According to DD-RSH-CAM, Zr on the In site (Zr(In)) in ZnIn2SnP4 in I-42m (remark: further charges may be stable) has a (+/0) donor level above the valence band of 1.22 eV and a (+/0) donor level below the conduction band of 0.30 eV.